Simulation summary

Crystal	Space group	Case	Functional	Remark	Result
SrNi4O8	R-3m	-	rMS-RPBEl	-	average DOS within approximately ±0.4 eV of the Fermi level 0.445 states/eV per atom; spin polarization around the Fermi energy 23.68 %; largest local spin magnetic moment μ_spin 1.548 Bohr magnetons
LaPdCu	P-6m2	-	r2SCAN	-	average La Bader charge 1.54 e; average Pd Bader charge -1.07 e; average Cu Bader charge -0.47 e
Ba2Bi2O7	Imma	Bi vacancy, site 4d at 0.25 0.25 0.75, in equilibrium with the phases into which the crystal would decompose	r2SCAN with HSE06 band edges	further charges may be stable	defect formation energy with E_F halfway between the VBM and CBM 2.03 eV
Ag5Au2Sn	Pbam	-	r2SCAN	-	occupation n_5p per Sn atom 3.1; normalized first moment of the occupied Sn 5p projected density of states about E_F -3.75 eV
CaAgZn2Al2	P-3m1	-	r2SCAN	-	average Ca Bader charge 1.38 e; average Ag Bader charge -0.75 e; average Zn Bader charge -1.11 e; average Al Bader charge 0.79 e
Sr5Si2P6	Pbam	-	r2SCAN+rVV10	-	shortest Si–P bond length 2.24 Å; shortest Sr–P bond length 2.96 Å
CaSc2Ru	P4/mmm	-	r2SCAN	-	reflectance at 450 nm 40 %; reflectance at 550 nm 44 %; reflectance at 633 nm 48 %; reflectance at 650 nm 50 %
cubic Cu(111) deposited on trigonal SrGeTeO6(0001)	-	-	r2SCAN+rVV10	this method failed a lab check: work of separation	work per unit area to separate the interface into two free surfaces 0.390 J/m^2
β-AlGa0.75In0.25O3/β-In0.5Al1.5O3 on a (010) β-Ga2O3 substrate	-	-	a dielectric-dependent hybrid+SOC	this method failed a lab check: barrier for holes	E_v(β-AlGa0.75In0.25O3) - E_v(β-In0.5Al1.5O3) 0.159 eV
Ag2AsOF5	Imm2	-	r2SCAN shifted to the HSE06 gap	-	refractive index n (λ → ∞) 1.54; ion-clamped dielectric constant 2.37; index of refraction at 589 nm 1.56; birefringence Δn at long wavelengths 0.034; optical birefringence at 589 nm 0.039; V-number 38
InTiS2	P3m1	-	r2SCAN+rVV10	-	volume-normalized absorption cross section of a small nanosphere in water (400–700 nm) 27 μm²/μm³; volume-normalized absorption cross section of a small nanosphere in water (700–1350 nm) 5.5 μm²/μm³
Fr3Cu2Cl6	I4/mmm	-	r2SCAN+rVV10	-	principal component of the electric field gradient at the copper site -10.8 ×10²¹ V/m²; (V_xx − V_yy)/V_zz at the Cu site 0.19; magnitude of e²qQ/h at the Cu site 57.4 MHz; highest pure quadrupole resonance frequency of copper 28.9 MHz